At the r2SCAN+rVV10 level, the niobium carbide (100)/1L molybdenum ditelluride contact shows an unrelaxed work of separation W_sep of 0.797 J/m², an interfacial spacing of 3.065 Å, a work function Φ of the contact of 3.684 eV and a vacuum level change (sheet-covered minus bare surface) of 0.244 eV. According to AM05, LaSc3O6 [Imm2] (remark: doubtful: it includes the strain energy of another functional's geometry) has an E_form of -3.54 eV per atom.